Calculated properties

compound, symmetry, functional, result
La8PdAg2, "C2/m, monoclinic", r2SCAN, stiffness matrix element C44 20.7 GPa; stiffness matrix element C55 12.6 GPa; stiffness matrix element C66 16.3 GPa; stiffness matrix element C15 0.5 GPa; stiffness matrix element C25 1.3 GPa; stiffness matrix element C35 -5.9 GPa
Mg5CuAg4, "P4/mmm, tetragonal", r2SCAN, stiffness matrix element C11 93.5 GPa; stiffness matrix element C12 59.7 GPa; stiffness matrix element C13 62.9 GPa; stiffness matrix element C33 91.4 GPa; stiffness matrix element C44 57.0 GPa; stiffness matrix element C66 57.0 GPa
Sc2TiSnC, "P4/mmm, tetragonal", r2SCAN, stiffness matrix element C11 237 GPa; stiffness matrix element C12 38.2 GPa; stiffness matrix element C13 56.0 GPa; stiffness matrix element C33 270 GPa; stiffness matrix element C44 80.1 GPa; stiffness matrix element C66 73.1 GPa
Cu3Mn(SeO3)4, "P-1, triclinic", r²SCAN+U, stiffness matrix element C24 1.2 GPa; stiffness matrix element C25 2.1 GPa; stiffness matrix element C26 6.0 GPa; stiffness matrix element C34 -1.0 GPa; stiffness matrix element C35 5.4 GPa; stiffness matrix element C36 -0.5 GPa
Sr4ZnGa3, Imm2, r2SCAN, stiffness matrix element C11 49.2 GPa; stiffness matrix element C12 24.4 GPa; stiffness matrix element C13 22.1 GPa; stiffness matrix element C22 48.8 GPa; stiffness matrix element C23 24.6 GPa; stiffness matrix element C33 32.0 GPa
Sr2BiRhO6, "C2/m, monoclinic", r2SCAN, stiffness matrix element C11 219 GPa; stiffness matrix element C12 84.6 GPa; stiffness matrix element C13 125 GPa; stiffness matrix element C22 215 GPa; stiffness matrix element C23 94.8 GPa; stiffness matrix element C33 221 GPa
Co2C (dicobalt carbide), "Pnnm, orthorhombic", r2SCAN, stiffness matrix element C44 145 GPa; stiffness matrix element C55 111 GPa; stiffness matrix element C66 138 GPa
Pr3TiSb5, "P6_3/mcm, hexagonal", r²SCAN+rVV10, stiffness matrix element C11 120 GPa; stiffness matrix element C12 51.1 GPa; stiffness matrix element C13 36.8 GPa; stiffness matrix element C33 129 GPa; stiffness matrix element C44 34.2 GPa